Simulation summary

We ran PBEsol on HSE06 bands+SOC on γ-InSe (R3m) and found that its mobility of holes parallel to the basal plane at T = 300 K is 40.88 cm²/Vs, its hole mobility parallel to c at T = 300 K is 297.1 cm²/Vs, its hole mobility parallel to the applied stress at 300 K is 40.88 cm²/Vs and its mean transverse hole mobility μ$_{h}$ (⊥ loading axis, T = 300 K) is 169.0 cm²/Vs. In experiments on InSe (phase not stated), the hole mobility is 5 cm²/(V s).